formula	symmetry	case	functional	remark	result
SnSi(PO4)2	C2/m	-	DFT (r2SCAN)	has imaginary modes; without LO-TO splitting	highest-frequency Γ mode without LO–TO splitting 1210 cm^-1
AsOF	Cc	at 4 GPa	DFT (r2SCAN)	-	computed bandgap 4.51 eV
InGaP₂(100) [zincblende (110)] on a ZnSe(110) substrate	-	-	r2SCAN+rVV10	not checked against measurements	barrier height for holes going from InGaP₂ to ZnSe 0.50 eV; barrier height for electrons going from ZnSe to InGaP₂ 0.10 eV
TiSi₂O₆	C2/c, No. 15	point defect Oᵢ	r2SCAN with HSE06 band edges	further charges may be stable	zero-phonon energy for hole capture at a centre of charge -2 3.03 eV; reorganization energy for hole capture by the q = -2 defect 1.37 eV; mean energy of the phonons coupled to hole capture by a centre of charge -2 56 meV; lower bound on the Huang–Rhys factor S for hole capture in charge state -2 24.6; classical barrier for nonradiative hole capture in charge state -2 0.50 eV; emission peak energy for radiative hole capture in charge state -2 1.66 eV
CuIn4SnS8	R3m	-	DFT (r2SCAN)	-	nearest-neighbour bond length d(Cu–S) 2.34 Å; nearest-neighbour bond length d(In–S) 2.48 Å; nearest-neighbour bond length d(Sn–S) 2.65 Å
Ti₂AgSe₄	P2/m, No. 10	-	DFT (r2SCAN)	-	elastic stiffness C46 1.8 GPa
NbV₄B₄	I4/m, No. 87	-	DFT (r2SCAN)	-	atomic volume 11.1 A^3/atom
Zn(0001)/La₂SiO₅(1̄01) (X1 oxyorthosilicate type)	-	-	r2SCAN+rVV10 with HSE06 band edges	-	n-type SBH 2.47 eV
Hg₂AgPO₄	Pbam, No. 55	-	DFT (r2SCAN)	-	elastic stiffness C44 20.7 GPa; elastic stiffness C55 23.6 GPa; elastic stiffness C66 31.9 GPa
Sr2Pt3AgBi4	P-4m2	-	r2SCAN+rVV10	-	formation enthalpy -0.55 eV per atom
MoNb₂	Cmcm, No. 63	-	DFT (r2SCAN)	-	calculated density 9.110 g/cm3; average nearest-neighbour interatomic distance 2.747 Å; lattice parameter a 3.233 Å; length of lattice vector b 13.74 Å; length of lattice vector c 4.624 Å; average Nb-site bond length (14 nearest neighbors) 3.003 Å
Nb₃GaN₆	R3, No. 146	-	DFT (r2SCAN)	-	formation enthalpy -0.80 eV per atom
C24H10F10Hg	P-1	-	r2SCAN+rVV10	-	distance to the convex hull 359 meV atom⁻¹; atomization energy per atom 5.23 eV per atom; calculated density 2.37 g/cm3; formation energy per atom including spin-orbit coupling -0.388 eV per atom
Ba2V2O7	P-1	(010) surface, ending in O over VO, from the bulk band edges	DFT (r2SCAN)	-	surface ionization energy 7.15 eV
Sr5Sb3F	I4/mcm	-	r2SCAN + SOC	The undoped crystal's own electrons and holes change the coefficient by 10 μV/K or more up to 10¹⁸ per cm³ at 900 K, and the second set's often at heavier doping and lower temperature too. Those values hang on the gap, and on giving electrons and holes the same relaxation time. r2SCAN usually makes a gap too narrow. HSE06 gives these bands a gap of 0.99 eV	intrinsic a-axis conductivity normalised by the relaxation time τ at 600 K 0.0023 ×10¹⁸ per Ω m s; intrinsic a-axis conductivity normalised by the relaxation time τ at 900 K 0.059 ×10¹⁸ per Ω m s; undoped conductivity σ along lattice vector c divided by scattering time τ at 600 K 0.00089 ×10¹⁸ per Ω m s; undoped conductivity σ along lattice vector c divided by scattering time τ at 900 K 0.022 ×10¹⁸ per Ω m s
CrNiSbO₆	P4₂nm, No. 102	-	r2SCAN+U	-	nearest-neighbour bond length d(Cr–O) 1.85 Å; nearest-neighbour bond length d(Sb–O) 1.95 Å; nearest-neighbour bond length d(Ni–O) 1.98 Å
titanium (Ti)	Cmcm, No. 63	-	DFT (r2SCAN)	-	formation enthalpy 0.02 eV per atom
CoLa₄Sb₂	I4/mmm, No. 139	-	r2SCAN+rVV10	-	L* value 69; a* (CIELAB colour) 1; CIE b* 0.00; C*ab 1
Pd₉NbY₂	P4/mmm, No. 123	-	DFT (r2SCAN)	-	R(450 nm) 53 %; R(550 nm) 53 %; R(633 nm) 60 %; R(650 nm) 61 %
ordered PbSe₀.₂Te₀.₈	C2/m, No. 12	-	DFT-PBEsol	doubtful	average electron effective mass 0.12 m_0
InNiTeO₆	P4₂nm, No. 102	at 600 K	r2SCAN+U	-	frequency at which the normalised accumulated lattice thermal conductivity for 100 nm crystallites reaches 50% 93 cm^-1; frequency at which the normalised accumulated lattice thermal conductivity for 100 nm crystallites reaches 90% 235 cm^-1
SnHf₃Sr₄O₁₂	P1̄, No. 2	point defect N(O), site 2i at 0.22 0.28 0.46	r2SCAN with HSE06 band edges	-	no. of unpaired electrons for defect charge +1 2; no. of unpaired electrons for defect charge 0 1; no. of unpaired electrons for defect charge -1 0.00
IrMo₅V₆	Immm, No. 71	-	DFT (r2SCAN)	-	unscreened Drude plasma frequency ħω_p 5.77 eV; lowest bare plasma energy over all polarisations 5.54 eV; lowest volume plasmon energy Ep 11.30 eV; Q_LSP (−ε′/ε″) at 633 nm 0.09; solar absorptance at zero transmittance 34 %; luminous transmittance T_lum for a 10 nm thin film 15 %
Cd₄Ba₃Ge₂	C2/m, No. 12	-	DFT-PBEsol	-	atomic volume 30.0 A^3/atom
monoclinic palladium diselenide	-	-	DFT (r2SCAN)	-	mh* along b 0.41 m_0; hole effective mass along the a axis 0.48 m_0; hole effective mass perpendicular to the ab plane 3.4 m_0
GaZnFe₄C₂	P6̄m2, No. 187	-	DFT (r2SCAN)	-	average net Bader charge per Fe atom 0.58 e; average net Bader charge per Zn atom 0.00 e; average net Bader charge per Ga atom -0.03 e; average net Bader charge per C atom -1.14 e
B₅P₃BiSb	R3m, No. 160	-	DFT-PBEsol	-	atomic volume 14.4 A^3/atom
barium hexafluorophosphate (Ba(PF₆)₂)	P1, No. 1	-	r2SCAN+rVV10 and r2SCAN	-	frequency of the most intense Raman mode 705 cm^-1; area percentage of the strongest Raman peak 47; Raman scattering efficiency of the most intense mode 25 ×10⁻⁹ per cm per sr; total Raman scattering efficiency 52 ×10⁻⁹ per cm per sr; average ion-clamped dielectric constant 1.95
SnNiY	P6̄2m, No. 189	-	DFT (r2SCAN)	-	optical dielectric constant (real part, 633 nm) -2.0; imaginary part of the relative permittivity at 633 nm 22
Cu3TaNbO8	P1	-	r2SCAN+U	-	Weiss temperature θW -18 K
(301) Zn₄Ag₈Nd surface	I4/mmm, No. 139	-	DFT (r2SCAN)	-	surface energy γ 1.11 J/m²
R-3m Sb(0001) on I-42m Cu2CdSiTe4(110)	-	-	r2SCAN+rVV10	this method failed a lab check: work of separation	ideal work of separation 0.35 J/m²